Calculated properties

## MgGaAlTe4 in I-4, tetragonal, positive charge carriers (holes)
r²SCAN+SOC results
Seebeck coefficient S at T = 300 K and doping concentration 1e+18 cm⁻³: 517 μV/K
Seebeck coefficient S at T = 300 K and doping concentration 1e+19 cm⁻³: 325 μV/K
Seebeck coefficient S at T = 300 K and doping concentration 1e+20 cm⁻³: 157 μV/K
Seebeck coefficient S at T = 300 K and doping concentration 1e+21 cm⁻³: 50 μV/K

## LiHgPS4 in I-4, at 300 K
r2SCAN meta-GGA results
phonon thermal conductivity: 0.77 W m⁻¹ K⁻¹
lattice thermal conductivity κ_pure of isotopically pure material: 0.77 W m⁻¹ K⁻¹
lattice thermal conductivity κ_L for 100 nm grains: 0.58 W m⁻¹ K⁻¹
thermal diffusivity due to phonons: 0.51 mm²/s
volumetric heat capacity at constant volume: 1.50 MJ/(m³ K)
C_v-weighted anharmonic phonon linewidth as % of frequency: 5.5

## hafnium silicate in I41/amd, tetragonal, Hf vacancy (V_Hf)
HSE06 hybrid DFT results
remark: the host may rearrange around v_Hf(+2); the host may rearrange around v_Hf(+1)
E(+1/+2) - E_VBM: 0.71 eV
E_CBM - E(+1/+2): 6.53 eV

## ordered Sn0.125Si0.875 in I-42m, tetragonal, -1% biaxial strain in the (001) plane
HSE06 hybrid DFT results
calculated E_g^dir: 1.222 eV

## Mg16NiTi15O48 in R3, rhombohedral
GW (G₀W₀@r²SCAN) results
calculated band gap: 3.07 eV

## CrTiSe3 in P21/m, monoclinic
r2SCAN meta-GGA results
plasma frequency ω_p: 0.96 eV
square root of the mean-square Fermi velocity: 2.05 ×10⁵ m/s
interconnect figure of merit ρλ: 117 ×10⁻¹⁶ Ω m²
minimum plasma energy ħω_p: 0.59 eV
largest principal value of ω_p: 1.26 eV
ρλ along the most favorable axis: 74.0 ×10⁻¹⁶ Ω m²

## BaGa2SiSe6(010) surface in P1, triclinic
r2SCAN meta-GGA results
γ_surf: 0.35 J/m²

## Fe2In2S5 in P2/c, monoclinic
r²SCAN+rVV10 results
bulk modulus K: 42 GPa